Zn12MoCr2 (I4/m, no. 87) by PET-OMat-S (machine-learned potential) => conventional cell volume (30 atoms) 447.4 Å³
BaCaCo2O8 (C2) by r²SCAN => conventional cell volume 329.0 Å³, number of formula units Z 2
Sn2As5 (C2/m, no. 12) by r²SCAN => conventional cell volume (28 atoms) 856.2 Å³, volume per atom 30.58 Å³
Hf3W3Al2C4 (P3m1) by SevenNet-l3i5 (machine-learned potential) => conventional cell volume 168.2 Å³, number of formula units Z 1
AlGa3PSb3 (Amm2, no. 38) by HISS => conventional cell volume (16 atoms) 420.9 Å³
MoSn2 (P6222) by SevenNet-l3i5 (machine-learned potential) (remark: doubtful: it relaxed to a cell whose proportions differ from the given one's by over 8%) => conventional cell volume (9 atoms) 181.2 Å³, volume per atom 20.13 Å³
LaPdCuZn (R3m) by MS1 => conventional cell volume (hexagonal axes, 12 atoms) 238.4 Å³, volume per atom 19.86 Å³
BaMnO3 (P63mc) by GGA-PBEsol => conventional cell volume 130.7 Å³, number of formula units Z 2, volume per atom 13.07 Å³
BaCu2S2 (I41/amd) by r²SCAN => conventional cell volume 500.0 Å³, number of formula units Z 4
RuTaNbC (P-6m2, no. 187) by GGA-PBEsol => conventional cell volume (8 atoms) 108.2 Å³
AlTe (C2/m, no. 12) by r2SCAN+D3(BJ)-ATM => conventional cell volume 253.0 Å³, number of formula units Z 4
LaSbTe (I4/mmm, no. 139) by GGA-PBE => conventional cell volume (Z = 4) 378.6 Å³
wurtzite BeO (P63mc, no. 186) by r²SCAN => conventional cell volume (4 atoms) 27.40 Å³
MoNd2Te3O12 (Pnma, no. 62) by r2SCAN+rVV10 => conventional cell volume (Z = 4) 1060 Å³
InTi2C MAX phase by PET-OMAD-S (machine-learned potential) => conventional cell volume 117.3 Å³, number of formula units Z 2
CuBaSF (P4/nmm, no. 129) by r2SCANh => conventional cell volume 151.8 Å³, number of atoms in the cell 8
vacancy-ordered double perovskite PtK2I6 (Fm-3m, no. 225) by AM05 => conventional cell volume (36 atoms) 1423 Å³
Ga4Al4P3N5 (I-42m) by PET-OMat-S (machine-learned potential) => conventional cell volume (32 atoms) 455.9 Å³
cubic SnBaO3 (Pm-3m, no. 221) by PET-OMat-S (machine-learned potential) => conventional cell volume (5 atoms) 73.51 Å³
ZnHfSb2 (R3m) by GGA-PBEsol => conventional cell volume (hexagonal axes, 12 atoms) 369.3 Å³
Zr3Si4C7 (R3m) by r2SCAN+rVV10+SOC => conventional cell volume (hexagonal axes, 42 atoms) 537.5 Å³
Ag4SiGeS6 (Cm, no. 8) by r²SCAN => conventional cell volume 520.6 Å³, number of formula units Z 2, volume per atom 21.69 Å³
Pb6S3SeTe2 (C2/m, no. 12) by PET-MAD-S 1.6 (machine-learned potential) => conventional cell volume 717.4 Å³, number of formula units Z 2
LuSeF (Cmcm, no. 63) by r2SCAN+D3(BJ)-ATM => conventional cell volume 243.1 Å³, number of formula units Z 4